compound	symmetry	measured	functional	vibrational entropy (50 K) [J/(mol K)]	vibrational entropy (100 K) [J/(mol K)]	vibrational entropy (200 K) [J/(mol K)]	vibrational entropy (298 K) [J/(mol K)]	vibrational entropy (600 K) [J/(mol K)]	vibrational entropy (1000 K) [J/(mol K)]
cubic CaF2	-	standard entropy 68.87 J/(mol K)	r²SCAN	2.4	13.5	43.5	67.8	116.4	153.9
Rh3Te2	Cmcm, orthorhombic	-	r²SCAN	23.0	72.0	145.0	192.0	277.5	341.0
AgBi2O3F	P21/m	-	r²SCAN+rVV10	35.0	84.0	163.8	221.2	335.3	422.1
A-site-ordered spinel Cr4InCuS8	-	-	r²SCAN	22	90	237	351	580	755
Cu3Er3Sb4	I-43d, cubic	-	r²SCAN	53	156	304	399	570	697
TiSi	Cmcm, orthorhombic	TiSi (orthorhombic, Pnma): standard entropy 49 J/(mol K) (298 K)	r²SCAN	1.0	6.8	24.2	39.6	71.2	96.0
TlAg2AsS4	I222	-	r²SCAN	84.8	162.4	269.6	341.6	475.2	576.0
MnBa4Sb3O12	Im-3m, cubic	-	r²SCAN+U	38	142	348	508	828	1076
rhombohedral BiI3	R-3, rhombohedral	standard entropy 53.7 cal/(mol K) (AsI3 type, 298 K)	r²SCAN+rVV10	60.0	116.0	181.2	220.0	289.6	340.4
SnMnTe2	R-3m, rhombohedral	-	r²SCAN+rVV10	34.4	85.2	149.2	188.0	256.8	307.6
YAgTe2O8	I-4	-	r²SCAN	26	84	192	277	458	604
InCrCl6	C2	-	r²SCAN+U+rVV10	30.4	86.4	184.0	254.4	388.0	488.0
Sr3Co(CN)3	P63/m	-	r²SCAN	26	79	169	237	379	495
Sn6V6Gd	P6/mmm, hexagonal	-	r²SCAN	39	143	317	436	655	820
AgP2O6	Cmcm, orthorhombic	-	r²SCAN	13.5	43.2	102.6	153.9	273.6	377.1
natroxalate (Na2C2O4)	-	-	r²SCAN	10.4	43.2	105.6	153.6	258.4	348.8
NbCoGe	F-43m	-	r²SCAN	3.0	17.7	51.9	77.7	127.2	165.0
cubic Tm2O3	-	standard entropy 33.4 cal/(mol K) (298 K)	r²SCAN	8.0	28.5	72.0	108.5	185.5	247.0
Sr6N2Te3	I4/mmm, tetragonal	-	r²SCAN+rVV10	68	179	331	431	616	755
RbO2H2F	P-421m	-	r²SCAN	22.2	56.4	106.2	141.0	212.4	274.2
HfCa6O8	Fm-3m, cubic	-	r²SCAN	10	58	186	298	532	717
HfNCl	R-3m, rhombohedral	-	r²SCAN+rVV10	4.8	19.8	48.3	70.5	116.4	153.0
ErNiGa2	Cmcm	-	r²SCAN	14.4	49.6	105.2	142.4	210.4	260.8
Sc3S2	R-3m, rhombohedral	-	r²SCAN	6.5	33.5	89.5	132.5	214.5	277.5
MgNaBO3	C2/c, monoclinic	-	r²SCAN	3.6	21.0	63.6	99.6	181.8	251.4
Sc2Cu2Ba3O5S2	I4/mmm, tetragonal	-	r²SCAN	50	143	300	416	641	816
fcc Cu	-	standard entropy 33.3 J/(mol K) (fcc, 298 K)	r²SCAN	2.1	9.4	22.5	31.6	48.5	61.1
Zn4TeSe3	R3m	-	r²SCAN+rVV10	41.6	112.0	224.0	297.6	433.6	534.4
Mo2N	P6_3/mmc, hexagonal	-	r²SCAN	2.7	14.1	41.4	63.9	110.7	147.6
Cs2GeF6	Fm-3m	-	r²SCAN	54.0	118.8	216.0	287.1	430.2	541.8
Na3POS3	Cmc2_1, orthorhombic	-	r²SCAN	24.0	76.0	164.0	228.0	354.4	453.6
V2CoS6	C2/m, monoclinic	-	r²SCAN+rVV10	12.6	49.5	137.7	209.7	354.6	467.1